First-principles data

## CePm2ErN4 in #10
DFT-r2SCAN results
unit cell volume: 125.5 Å³
number of formula units Z: 1

## Li2GeO3 (lithium metagermanate) in #33
DFT-r2SCAN results
unit cell volume: 252.7 Å³
number of formula units Z: 4
volume per atom: 10.53 Å³

## K3ScF6 in #87
DFT-r2SCAN results
unit cell volume: 343.8 Å³
number of formula units Z: 2

## Ba3MgSb2O9 in #194
DFT-PBEsol results
unit cell volume: 424.8 Å³
number of atoms in the cell: 30

## Ba5YSe6 in #12
r²SCAN+rVV10 results
unit cell volume (Z = 2): 799.2 Å³
volume per atom: 33.30 Å³

## Tb2Ni2Al in Immm
DFT-r2SCAN results
unit cell volume (10 atoms): 186.0 Å³

## Ni3Cr2S6 in #148
r²SCAN+rVV10 results
unit cell volume (hexagonal axes, 33 atoms): 501.6 Å³
volume per atom: 15.20 Å³

## Sr2MgO2Br2 in #139
r²SCAN+rVV10 results
unit cell volume: 273.4 Å³
number of atoms in the cell: 14

## LuTaO4 in I41/amd
DFT-PBE results
unit cell volume (Z = 4): 343.8 Å³

## LaSbTe in #129
rev-vdW-DF2 results
unit cell volume (Z = 2): 185.6 Å³

## Nb3CP2 in #194
r²SCAN+rVV10 results
unit cell volume: 172.2 Å³
number of formula units Z: 2

## MnPtCoNi5 in #123
DFT-HSE06 results
unit cell volume: 96.79 Å³
number of atoms in the cell: 8

## Hg7Cu in Fmmm
DFT-r2SCAN results
unit cell volume: 736.8 Å³
number of formula units Z: 4

## Zr2AuAg in #25
DFT-PBEsol results
unit cell volume: 75.88 Å³
number of formula units Z: 1

## Li2HOCl in Pnma
MACE-MPA-0 (machine-learned potential) results
unit cell volume (20 atoms): 303.9 Å³
volume per atom: 15.20 Å³

## FeCo6Pd2 in C2/m
DFT-PBEsol results
unit cell volume (Z = 2): 208.3 Å³
volume per atom: 11.57 Å³

## GeSe (germanium selenide) in #164
r²SCAN+D4 results
unit cell volume (4 atoms): 103.7 Å³

## ScBi2SbTe6 in Pm
rVV10 results
unit cell volume (10 atoms): 344.5 Å³

## ordered Mg0.75Hg0.25O in #10
DFT-r2SCAN results
unit cell volume: 172.4 Å³
number of atoms in the cell: 16

## BaAuP in #119
DFT-HSE06 results
unit cell volume: 308.6 Å³
number of formula units Z: 4
volume per atom: 25.71 Å³

## KPbCl5 in #155
r²SCAN+rVV10 results
unit cell volume (hexagonal axes, Z = 3): 595.6 Å³

## Ba2Au2Tl in P4/mbm
DFT-r2SCAN results
unit cell volume: 319.9 Å³
number of formula units Z: 2
volume per atom: 31.99 Å³

## Ag4Br3I in Pm-3m
DFT (LDA) results
unit cell volume (8 atoms): 183.3 Å³

## CoNiAl3 in #44
DFT-PBEsol results
unit cell volume (10 atoms): 129.4 Å³

## Sr7Ti6Nb2O24 in #155
DFT-HSE06 results
unit cell volume (hexagonal axes, 117 atoms): 1434 Å³
volume per atom: 12.26 Å³

## NbNO in #12
DFT-PBEsol results
unit cell volume (24 atoms): 321.3 Å³
volume per atom: 13.39 Å³

## Ba3LaS4 in P2/c
PET-MAD-S 1.6 (machine-learned potential) results
unit cell volume (Z = 2): 489.9 Å³
volume per atom: 30.62 Å³

## Na2Be4(B2O5)(BO3)2 in #1
r²SCANh results
unit cell volume: 1594 Å³
number of formula units Z: 8

## LaNi5Sn in P63/mmc
DFT-r2SCAN results
unit cell volume: 413.3 Å³
number of formula units Z: 4
volume per atom: 14.76 Å³

## 4H-zinc sulfide in #186
DFT-PBE results
unit cell volume: 162.5 Å³
number of formula units Z: 4
volume per atom: 20.31 Å³

## WRu in #51
PET-OMat-S (machine-learned potential) results
unit cell volume (4 atoms): 60.05 Å³
volume per atom: 15.01 Å³

## Nb8Cu in #139
PET-OMat-S (machine-learned potential) results
unit cell volume: 319.1 Å³
number of formula units Z: 2
volume per atom: 17.73 Å³